DFT (PBE) gives SrPb3S2Se2 [R-3m] a volume of the conventional unit cell (hexagonal axes) of 697.5 Å³ and a number of formula units Z of 3. DFT (r2SCAN) gives YCuInAl₄ [P4/mmm] a volume of the conventional unit cell (Z = 1) of 131.9 Å³. DFT (PBEsol) predicts that ScRhS [F4̄3m] has a volume of the conventional unit cell of 200.1 Å³, a number of formula units Z of 4 and a volume per atom of 16.67 Å³. DFT-LDA gives magnesium metaphosphate [C2/m] a volume of the conventional unit cell (Z = 2) of 193.6 Å³. r2SCAN+D3(BJ)+SOC gives Hg₃As₂I₂ [C2/m] a volume of the conventional unit cell of 433.4 Å³ and a number of atoms in the cell of 14. MACE-MPA-0 (machine-learned potential) predicts that In₆AlP₇ [I4̄m2] has a volume of the conventional unit cell (Z = 2) of 720.9 Å³. hybrid DFT (HSE06) gives YScCu₂O₂Te₂ [P4mm] a volume of the conventional unit cell of 142.3 Å³ and a number of formula units Z of 1. DFT (r2SCAN) gives CuZr₂Se₄ [Fd3̄m] a volume of the conventional unit cell (56 atoms) of 1296 Å³. DFT-LDA predicts that Ba₂BiTaO₆ [P4/mmm] has a volume of the conventional unit cell (Z = 1) of 153.3 Å³. r2SCAN+rVV10 predicts that MnSnS₄ [P2/m] has a volume of the conventional unit cell (Z = 1) of 126.3 Å³. ωB97X gives CuHg₂ScSe₄ [I4̄] a volume of the conventional unit cell of 435.6 Å³ and a number of atoms in the cell of 16. DFT (r2SCAN) predicts that BaMg₃Zn₂ [P6/mmm] has a volume of the conventional unit cell (6 atoms) of 150.4 Å³.